formula & space group & method & result \\
\hline
PtHgIn & F-43m, cubic & r²SCAN & unit cell volume (Z = 4) 264.0 Å³ \\
YZn3 & Pnma & PET-OMAD-S (machine-learned potential) & unit-cell volume (16 atoms) 279.9 Å³ \\
LiCuMg$_{6}$O$_{8}$ & Fm-3m, cubic & HSE & unit cell volume 581.8 Å³; number of atoms in the cell 64; volume per atom 9.090 Å³ \\
Sr$_{2}$IrC & Immm, orthorhombic & r2SCAN+rVV10 & unit cell volume (8 atoms) 234.1 Å³; volume per atom 29.26 Å³ \\
Ir$_{2}$BeSi & P4/mmm, tetragonal & r²SCAN & cell volume (Z = 1) 47.40 Å³; volume per atom 11.85 Å³ \\
K$_{2}$SnBi & P2$_{1}$/m, monoclinic & r²SCAN & cell volume V (Z = 4) 604.2 Å³ \\
SrCa$_{3}$Pb$_{12}$ & Im-3m, cubic & r²SCAN & conventional cell volume 968.6 Å³; number of formula units Z 2 \\
Cd$_{2}$Mg$_{6}$S$_{5}$Te$_{3}$ & P3m1, trigonal & HSE & unit-cell volume 432.7 Å³; number of formula units Z 1; volume per atom 27.04 Å³ \\